Computed values

Crystal; Space group; Method; Result
Ra₂PuO₂(PO₄)₂; C2/m; r²SCAN; "m*_DOS (electrons) 9.9 m_0; effective conduction band density of states (300 K) 7.8e+20 cm⁻³; ΔE to next CB (same spin) 0.09 eV; separation between the spin-up and spin-down conduction band minima 0.33 eV; m_h 11 m_0; m*_DOS,h 7.6 m_0"
AuSbOS; P2₁; r²SCAN; "m*_DOS (electrons) 1.2 m_0; effective conduction band density of states (300 K) 3.5e+19 cm⁻³; energy of the next conduction band above the lowest one 0.22 eV; m_h 3.4 m_0; m*_DOS,h 5.3 m_0; effective DOS N_v (T = 300 K) 3.1e+20 cm⁻³"
CsKTlCl₃; P2₁/m; r2SCAN+rVV10; "m*_DOS (electrons) 9.0 m_0; effective conduction band density of states (300 K) 6.8e+20 cm⁻³; energy of the next conduction band above the lowest one 0.00 eV; m_h 8.4 m_0; m*_DOS,h 13 m_0; effective DOS N_v (T = 300 K) 1.1e+21 cm⁻³"
Ba3U4O12; C2/m; r2SCAN+U; "m*_DOS (electrons) 5.3 m_0; effective conduction band density of states (300 K) 3e+20 cm⁻³; ΔE to next CB (same spin) 0.00 eV; m_h 28 m_0; m*_DOS,h 12 m_0; effective DOS N_v (T = 300 K) 1e+21 cm⁻³"
NpSCl; Pmmn; r2SCAN+rVV10; "m*_DOS (electrons) 13 m_0; effective conduction band density of states (300 K) 1.2e+21 cm⁻³; ΔE to next CB (same spin) 0.00 eV; m_h 4.4 m_0; m*_DOS,h 4.5 m_0; effective DOS N_v (T = 300 K) 2.4e+20 cm⁻³"
Hg₂ZnTe₃; Cc; r2SCAN+rVV10; "m*_DOS (electrons) 0.024 m_0; effective conduction band density of states (300 K) 9.5e+16 cm⁻³; energy of the next conduction band above the lowest one 0.87 eV; m_h 0.50 m_0; m*_DOS,h 0.98 m_0; effective DOS N_v (T = 300 K) 2.4e+19 cm⁻³"
MgCo2Mn2O8; Imm2; r2SCAN+U; "m*_DOS (electrons) 2.0 m_0; effective conduction band density of states (300 K) 7.2e+19 cm⁻³; ΔE to next CB (same spin) 0.12 eV; m_h 3.4 m_0; m*_DOS,h 3.2 m_0; effective DOS N_v (T = 300 K) 1.5e+20 cm⁻³"
Rb₂PuSi₃O₉; P6₃/m; r²SCAN; "m*_DOS (electrons) 12 m_0; effective conduction band density of states (300 K) 1e+21 cm⁻³; ΔE to next CB (same spin) 0.00 eV; separation between the spin-up and spin-down conduction band minima 0.96 eV; m_h 9.4 m_0; m*_DOS,h 11 m_0"